DFT results

Calculations on Ta<sub>2</sub>NbS<sub>3</sub>Cl<sub>3</sub> in P3m1 (temperature: 300) with r²SCAN+rVV10 yield an average lattice thermal conductivity κ<sub>L</sub> at 300 K without isotope scattering (Boltzmann transport equation, r2SCAN) of 49.29 W/mK, a mean relative phonon linewidth at 300 K (dispersion-corrected r2SCAN) of 0.3 %, a r2SCAN BTE 4ph share of heat-carrying phonon scattering at T = 300 K of 3 % and a phonon mean free path at 50% cumulative lattice thermal conductivity at 300 K (BTE, r2SCAN) of 138.0 nm. With r2SCAN meta-GGA, we obtain for LaRuH<sub>3</sub> in Pm-3m a magnetic moment per atom of 0.00 μB/atom. Calculations on ThTe in P63/mmc with r2SCAN meta-GGA yield a ΔE vs. competing phases of 8 meV atom⁻¹ and a Fermi-level density of states of 0.63 per eV per atom. Calculations on LiInW<sub>2</sub>O<sub>6</sub> in Fm-3m with PET-MAD-S 1.6 (machine-learned potential) yield a θ<sub>D</sub> from elastic constants of 510.4 K. Calculations on GaSb with 20% GaAs, doped with 10^15.3 cm⁻³ Be, grown at 550 °C with anion share 0.42 with VASP (PBEsol with hybrid band edges) yield a log10 hole carrier concentration (cm-3) of 17.20, an acceptor level E<sub>A</sub> of 0.0121 eV and a chemical-potential supersaturation of -1.04 eV. With r2SCAN meta-GGA, we obtain for ScZrAl<sub>4</sub> in R-3m a magnetic moment per atom of 0.00 μB/atom. Calculations on CaPdCuAl<sub>3</sub> in P-6m2 (spin polarisation off) with r²SCAN+rVV10 yield a cell volume per atom of 17.3 Å3/atom. With PET-OMAD-S (machine-learned potential), we obtain for LaAgSb<sub>2</sub> in P4/nmm (pressurized to 4 GPa) an arithmetic mean of the Voigt and Reuss shear moduli of 36.61 GPa, a Hill-averaged Young's modulus of 95.46 GPa, an elastic constant C<sub>11</sub> of 128.0 GPa, an elastic constant C<sub>12</sub> of 72.80 GPa, an elastic constant C<sub>13</sub> of 57.34 GPa and an elastic constant C<sub>33</sub> of 105.9 GPa.